Calculated properties

formula	symmetry	method	remark	result
CuAu-ordered InAlAs2	P-4m2	r2SCAN+rVV10 and r2SCAN	signs depend on the cell's orientation	piezoelectric constant e15 0.04 C/m2; piezoelectric constant e31 0.03 C/m2
CdZnSeS	P3m1	r²SCAN	signs depend on the cell's orientation	piezoelectric constant e15 -0.12 C/m2; piezoelectric constant e22 0.28 C/m2; piezoelectric constant e31 -0.10 C/m2; piezoelectric constant e33 0.16 C/m2
YWO₄	C2	r2SCAN+U and HSE06	signs depend on the cell's orientation	piezoelectric constant e34 0.74 C/m2; piezoelectric constant e36 -0.37 C/m2
Gd₅Lu₃O₁₂	I2₁2₁2₁	r2SCAN and HSE06	signs depend on the cell's orientation	piezoelectric constant e14 0.01 C/m2; piezoelectric constant e25 0.01 C/m2; piezoelectric constant e36 0.03 C/m2
Ca₄MgAl₂Si₃O₁₄	P1	r²SCAN	signs depend on the cell's orientation	piezoelectric constant e11 -0.10 C/m2; piezoelectric constant e12 0.09 C/m2; piezoelectric constant e13 0.07 C/m2; piezoelectric constant e14 -0.19 C/m2; piezoelectric constant e15 0.04 C/m2; piezoelectric constant e16 -0.02 C/m2
MgMnSe2	P-4m2	r2SCAN+rVV10 and HSE06	signs depend on the cell's orientation	piezoelectric constant e15 -0.20 C/m2; piezoelectric constant e31 -0.16 C/m2
RuAsP	Pmn2₁	r²SCAN	signs depend on the cell's orientation	piezoelectric constant e15 -0.11 C/m2; piezoelectric constant e24 0.00 C/m2; piezoelectric constant e31 -0.15 C/m2; piezoelectric constant e32 -0.15 C/m2; piezoelectric constant e33 0.02 C/m2
beta-C₂H₂CaO₄	-	r2SCAN+rVV10 and r2SCAN	signs depend on the cell's orientation	piezoelectric constant e14 -0.03 C/m2
BeSnN2	I-42d	r²SCAN	signs depend on the cell's orientation	piezoelectric constant e14 0.05 C/m2; piezoelectric constant e36 0.41 C/m2
TiRhSn	Cm	r²SCAN	signs depend on the cell's orientation	piezoelectric constant e31 0.44 C/m2; piezoelectric constant e32 0.80 C/m2; piezoelectric constant e33 -0.31 C/m2; piezoelectric constant e35 -0.17 C/m2
Li₄Ga₃Si₃O₁₂Br sodalite	-	r²SCAN	signs depend on the cell's orientation	piezoelectric constant e14 0.17 C/m2
Pr4O4(PO4)Cl	Pmn21	r²SCAN	signs depend on the cell's orientation	piezoelectric constant e15 0.96 C/m2; piezoelectric constant e24 -0.06 C/m2; piezoelectric constant e31 -0.07 C/m2; piezoelectric constant e32 -0.06 C/m2; piezoelectric constant e33 0.01 C/m2
CrHfNbO6	P42nm	r2SCAN+U and HSE06	signs depend on the cell's orientation	piezoelectric constant e15 -0.25 C/m2; piezoelectric constant e31 -0.38 C/m2; piezoelectric constant e33 -0.24 C/m2
CuInAl4S8	R3m	r²SCAN	signs depend on the cell's orientation	piezoelectric constant e15 -0.04 C/m2; piezoelectric constant e22 0.06 C/m2; piezoelectric constant e31 0.01 C/m2; piezoelectric constant e33 0.11 C/m2
Pb₄Zr₃TiO₁₂	Cm	r²SCAN	signs depend on the cell's orientation	piezoelectric constant e31 2.03 C/m2; piezoelectric constant e32 0.05 C/m2; piezoelectric constant e33 -4.69 C/m2; piezoelectric constant e35 0.72 C/m2
Ba₄O₃	P-43m	r2SCAN+rVV10 and r2SCAN	signs depend on the cell's orientation	piezoelectric constant e14 -0.09 C/m2
CaFeV(P2O7)2	P1	r2SCAN+U and HSE06	signs depend on the cell's orientation	piezoelectric constant e31 -0.58 C/m2; piezoelectric constant e32 -0.26 C/m2; piezoelectric constant e33 -0.76 C/m2; piezoelectric constant e34 0.02 C/m2; piezoelectric constant e35 0.31 C/m2; piezoelectric constant e36 -0.26 C/m2
Hf₃O₃N₂	Cm	r²SCAN	signs depend on the cell's orientation	piezoelectric constant e11 -0.17 C/m2; piezoelectric constant e12 -0.30 C/m2; piezoelectric constant e13 -0.06 C/m2; piezoelectric constant e15 0.01 C/m2; piezoelectric constant e24 -0.10 C/m2; piezoelectric constant e26 -0.13 C/m2
NbOBr2	C2	r2SCAN+rVV10 and r2SCAN	signs depend on the cell's orientation	piezoelectric constant e34 -0.12 C/m2; piezoelectric constant e36 0.03 C/m2
Ba₂MgBi₂	Cmc2₁	r2SCAN+rVV10 and r2SCAN	signs depend on the cell's orientation	piezoelectric constant e15 -0.05 C/m2; piezoelectric constant e24 -0.25 C/m2; piezoelectric constant e31 0.00 C/m2; piezoelectric constant e32 -0.35 C/m2; piezoelectric constant e33 0.48 C/m2
Be2Ge2As3P	C2	r²SCAN	signs depend on the cell's orientation	piezoelectric constant e14 -0.08 C/m2; piezoelectric constant e16 0.12 C/m2; piezoelectric constant e21 0.15 C/m2; piezoelectric constant e22 0.02 C/m2; piezoelectric constant e23 -0.07 C/m2; piezoelectric constant e25 -0.10 C/m2
Sr14Sn3As12	R3	r2SCAN+rVV10 and r2SCAN	signs depend on the cell's orientation	piezoelectric constant e11 0.04 C/m2; piezoelectric constant e14 -0.01 C/m2; piezoelectric constant e15 -0.11 C/m2; piezoelectric constant e22 0.14 C/m2; piezoelectric constant e31 -0.02 C/m2; piezoelectric constant e33 -0.52 C/m2
chalcopyrite-type LiPN₂	-	r²SCAN	signs depend on the cell's orientation	piezoelectric constant e14 0.19 C/m2; piezoelectric constant e36 0.97 C/m2
Ga₄SnSe₇	Pc	r2SCAN+rVV10 and r2SCAN	signs depend on the cell's orientation	piezoelectric constant e31 -0.04 C/m2; piezoelectric constant e32 0.19 C/m2; piezoelectric constant e33 -0.07 C/m2; piezoelectric constant e35 -0.10 C/m2